SnAg₂MgTe₄ in P4̄2m, no. 111 by r²SCAN0 => cell volume V (Z = 1) 265.6 Å³
AlTi₂N in R3m, no. 160 by HSE => unit cell volume (hexagonal axes) 154.9 Å³, number of atoms in the cell 12
PbZnO₃ in R32, no. 155 by HSE => cell volume (hexagonal axes) 368.3 Å³, number of formula units Z 6, volume per atom 12.28 Å³
V₇Li₂Si₄S₁₆ in P1, no. 1 by r²SCAN+rVV10 => volume of the conventional unit cell (Z = 1) 522.0 Å³